Computed values

crystal, space group, case, method, largest Co–ligand distance in the first coordination shell [Å], out-of-plane strain normal to (001) [%]
CoIrMoW, Pmmm, +2.4% equibiaxial strain in (001), DFT-r2SCAN, 2.752, -1.849